First-principles data

According to r2SCAN, L21 TmPd₂In has a superconducting temperature at other mu star without 4f moments (0.10) of 1.1 K and a superconducting temperature at other mu star without 4f moments (0.16) of 0.35 K.

At the r2SCAN with HSE06 band edges level, Cuᵢ in LiCuO in I4/mmm, tetragonal shows a zero phonon line (hole capture at charge 0) of 1.20 eV, a relaxation energy (hole capture at charge 0) of 0.19 eV, a mean phonon energy (hole capture at charge 0) of 60 meV, a lower bound on the Huang Rhys factor (hole capture at charge 0) of 3.2, a classical barrier to nonradiative capture (hole capture at charge 0) of 1.31 eV and an emission peak if radiative (hole capture at charge 0) of 1.01 eV.